Calculated properties

[DFT (r2SCAN)] tetragonal nickel copper antimonide (Ni5Cu2Sb) (space group I4/mmm): ε″ (interband, 0.5 eV) = 72, ε″ (interband, 0.75 eV) = 69, ε″ (interband, 1 eV) = 47, ε″ (interband, 1.25 eV) = 39, ε″ (interband, 1.5 eV) = 31, ε″ (interband, 2 eV) = 19